Formula; Space group; Method; Remark; Total magnetic moment [μB per formula unit]
orthorhombic BaNiSi (barium nickel silicide); Pnma; r2SCAN+rVV10; -; 0.00
trigonal Co-Al compound Co7Al2; P-3m1; DFT-LDA; another spin order may be lower; 9.15
monoclinic Lu2Na2B2TeO10; P2_1/c; r²SCAN; -; 0.00
Co3Zn2Ge; C2/m; r²SCAN; -; 0.00
tetragonal ZrCo2Sb2 (zirconium cobalt antimonide); I4/mmm; BLYP; another spin order may be lower; 1.21
triclinic ZnY2GeO6; P-1; r²SCAN; -; 0.00
rhombohedral MnCl3 (manganic chloride); R-3c; r2SCAN+rVV10; -; 4.0
monoclinic BaSrSnS4 (barium strontium tin sulfide); P2_1/m; r2SCAN+rVV10; -; 0.00